Calculated properties

cubic Ba₄BiSn₃O₁₂ (Im3̄m) by r²SCAN => interband imaginary permittivity ε″ at 3 eV 3.3, interband imaginary permittivity ε″ at 5 eV 1.6